First-principles data

With r2SCAN, we obtain for cubic Pd6NaO8 (Pm-3) a magnetic moment per atom of 0.00 Bohr magnetons per atom.

Calculations on VRhSb (F-43m) with r2SCAN yield an E_f of -0.44 eV/atom.

With r2SCAN+SOC, we obtain for electrons in ZnPdTeO6 (P-31c) a Seebeck coefficient at 600 K and a carrier concentration of 1e+18 cm⁻³ of -761 μV/K, a Seebeck coefficient at 600 K and a carrier concentration of 1e+19 cm⁻³ of -563 μV/K, a Seebeck coefficient at 600 K and a carrier concentration of 1e+20 cm⁻³ of -365 μV/K and a Seebeck coefficient at 600 K and a carrier concentration of 1e+21 cm⁻³ of -174 μV/K.

Calculations on orthorhombic MnZnMg14O16 (Pmmm) with r2SCAN+U yield a VB1–VB2 splitting in the spin channel of the VBM of 0.14 eV.

With r2SCAN, we obtain for tetragonal Al2ZrSc (P4/mmm) a maximum integrated spin magnetization within an atomic sphere of 0.27 Bohr magnetons.

Calculations on tetragonal HgMgGe2P4 (I-4) with PBEsol (remark: doubtful) yield an ε(0) of 15.3.

With r2SCAN+rVV10 shifted to the HSE06 gap, we obtain for monoclinic Nb2Cs3AsSe11 (Cc) a long-wavelength refractive index of 2.64, a high-frequency relative permittivity of 6.96, a RI at 589 nm of 3.09, a double refraction at long wavelengths of 0.376, a birefringence at 589 nm of 0.639 and an absorption threshold for vertical transitions at α = 1 μm⁻¹ of 2.05 eV.

Calculations on ZrTiCuAu (P4mm) with r2SCAN yield a shear modulus of 58.8 GPa, a modulus of elasticity in tension of 154 GPa, a Poisson's ratio ν of 0.31, a calculated density of 9.72 g/cc, a K of 133 GPa and a universal elastic anisotropy (A_U) of 0.58.